DFT results

Compound & Symmetry & Method & Result \\
\hline
AgClCs2 & P4/mmm & DFT (r2SCAN) & unit cell volume (Z = 1) 157.2 Å³ \\
Ag3Cu2H2La & Cmmm & DFT (r2SCAN) & unit-cell volume (Z = 2) 240.3 Å³ \\
Sn4Ge4SeSTe6 & Cm & rev-vdW-DF2 & unit cell volume 912.6 Å³; number of formula units Z 2 \\
COZr2 & C2/c & DFT (r2SCAN) & unit cell volume (32 atoms) 404.2 Å³; volume per atom 12.63 Å³ \\
Al2SSe & P3m1 & DFT (LDA) & unit-cell volume 178.1 Å³; number of atoms in the cell 8; volume per atom 22.26 Å³ \\
LiPtSr2 & Cm & hybrid DFT (HSE06) & unit-cell volume 265.8 Å³; number of atoms in the cell 8 \\
AgAu3Bi2In2 & Pmmm & PET-OMat-S (machine-learned potential) & unit cell volume 183.9 Å³; number of atoms in the cell 8 \\
SrGaAlTe4 & P4/nbm & r2SCAN+rVV10 & unit cell volume (Z = 2) 458.2 Å³ \\
InAl3As4 & P2/m & PET-OMAD-S (machine-learned potential) & unit-cell volume (8 atoms) 155.2 Å³ \\
Ba4BrPTe2 & I4/mmm & MS-B86bl & conventional cell volume (Z = 2) 677.0 Å³ \\
CoRh & P-6m2 & DFT (PBE) & conventional cell volume 25.65 Å³; number of atoms in the cell 2; volume per atom 12.82 Å³ \\
AlAsGaN & Pmm2 & PET-OMat-S (machine-learned potential) & volume of the unit cell (4 atoms) 66.29 Å³ \\
TiSeS & P3m1 & r2SCAN+rVV10 & unit cell volume 249.6 Å³; number of formula units Z 4 \\
Br4Na2Pb & Cmmm & DFT (PBEsol) & unit-cell volume (Z = 2) 434.0 Å³ \\
HfSc9Zr2 & Immm & r2SCAN+SOC & unit-cell volume 576.3 Å³; number of atoms in the cell 24 \\
L10 FePt & - & BEEF-vdW & volume of the unit cell 28.64 Å³; number of formula units Z 1 \\
CaYAu & F-43m & DFT (r2SCAN) & unit cell volume 351.2 Å³; number of atoms in the cell 12 \\
MoNiPtTi & Pmmm & HSEsol & cell volume 54.27 Å³; number of formula units Z 1 \\
Ga2NP & P-4m2 & optB88-vdW & unit cell volume (4 atoms) 64.51 Å³ \\
L10 FeNi & P4/mmm & EAM (force field) & cell volume V (2 atoms) 20.64 Å³ \\
MoNi5RuTa & Pmm2 & SevenNet-0 (machine-learned potential) & unit cell volume 100.6 Å³; number of atoms in the cell 8; volume per atom 12.57 Å³ \\
BaGa2In6 & P4/mmm & MS-B86bl & unit cell volume (9 atoms) 237.2 Å³ \\
AgCuLa2Se4 & Pma2 & SevenNet-0 (machine-learned potential) & conventional cell volume (Z = 2) 401.8 Å³ \\
Hf2AlC MAX phase & P63/mmc & r2SCAN+SOC & cell volume V 132.0 Å³; number of atoms in the cell 8 \\
Fe7Ga & I4/mmm & DFT (r2SCAN) & unit cell volume (16 atoms) 190.1 Å³ \\
Br2CaClNa & Cmcm & hybrid DFT (HSE06) & volume of the unit cell 569.6 Å³; number of atoms in the cell 20 \\
Co2O(AsO4) & I41/amd & DFT (r2SCAN) & conventional cell volume 371.8 Å³; number of formula units Z 4 \\
CGe & Pmm2 & PET-OMat-S (machine-learned potential) & unit cell volume (Z = 4) 99.41 Å³ \\
AlKTe2 & P42/m & DFT (r2SCAN) & cell volume V (8 atoms) 388.0 Å³ \\
Mo4S5Se2Te & Pm & r2SCAN+D3(BJ) & cell volume (12 atoms) 235.3 Å³ \\
LiF & Fm-3m & optB86b-vdW & volume of the conventional unit cell (8 atoms) 65.44 Å³ \\
Mg2Sr & Imma & DFT (r2SCAN) & unit cell volume (12 atoms) 397.1 Å³; volume per atom 33.09 Å³ \\